First-principles data

formula	space group	method	remark	result
hexagonal GeLaNi	P-6m2	r2SCAN	-	unit cell volume 63.78 Å³; number of formula units Z 1
cubic AgNbO3	Fd-3m	PBEsol	-	unit cell volume 1141 Å³; number of atoms in the cell 80; volume per atom 14.27 Å³
Hf2PdC	Cmcm	r2SCAN	-	unit cell volume 247.2 Å³; number of atoms in the cell 16; volume per atom 15.45 Å³
tetragonal Br2Fe2O5Sr3	I4/mmm	PBE+D3(BJ)	not the ground state	unit cell volume (24 atoms) 392.9 Å³
cubic perovskite CaNbO3	Pm-3m	LDA	-	unit cell volume (5 atoms) 61.91 Å³; volume per atom 12.38 Å³
Lu3NiGa3Ge2	P-62m	r2SCAN	-	unit cell volume 162.6 Å³; number of formula units Z 1
monoclinic H2OSSe2Y2	Pm	MACE-MPA-0 (machine-learned potential)	-	unit cell volume (Z = 1) 154.3 Å³
tetragonal Al2CdGeN4	I-42m	r2SCAN	-	unit cell volume (Z = 2) 186.6 Å³
Ca2GaSi3	Pmm2	PET-OMAD-S (machine-learned potential)	-	unit cell volume (Z = 1) 121.9 Å³
tetragonal Hf2LaNaO6	I-42m	PBE	-	unit cell volume 272.1 Å³; number of atoms in the cell 20
hexagonal NiPdSn	P-62m	r2SCAN+rVV10	-	unit cell volume (9 atoms) 138.0 Å³
monoclinic Pd4Pt4Zr	Cm	r2SCAN+SOC	-	unit cell volume (Z = 2) 279.6 Å³